Crystal, Symmetry, Method, Result
cubic Li₃Sr, Pm-3m, DFT (PBEsol), conventional cell volume (4 atoms) 122.9 Å³
monoclinic BaCCl, C2/m, DFT (r2SCAN), volume of the conventional unit cell (12 atoms) 333.2 Å³
LuTiSi2O7, C2/c, SevenNet-l3i5 (machine-learned potential), cell volume 529.9 Å³; number of atoms in the cell 44
Cm3NiPd2, Pnma, DFT (r2SCAN), unit cell volume (24 atoms) 534.0 Å³